Simulation summary

We ran r2SCAN on alpha-AgGaO2 in R-3m and found that its sum of the 0 K compliance matrix elements S11 and S12 is 3.14 1/TPa, its compliance coefficient S13 (0 K) is -0.55 1/TPa and its compliance coefficient S33 (0 K) is 2.49 1/TPa.

We ran r2SCAN on dihafnium silicide in I4/mcm and found that its sum of the 0 K compliance matrix elements S11 and S12 is 3.21 1/TPa, its compliance coefficient S13 (0 K) is -0.92 1/TPa and its compliance coefficient S33 (0 K) is 4.13 1/TPa.

We ran r2SCAN on AgCu2PS4 in Pmn21 and found that its compliance coefficient S11 (0 K) is 14.0 1/TPa, its compliance coefficient S22 (0 K) is 13.5 1/TPa, its compliance coefficient S33 (0 K) is 8.91 1/TPa, its compliance coefficient S12 (0 K) is -6.29 1/TPa, its compliance coefficient S13 (0 K) is -3.16 1/TPa and its compliance coefficient S23 (0 K) is -2.06 1/TPa.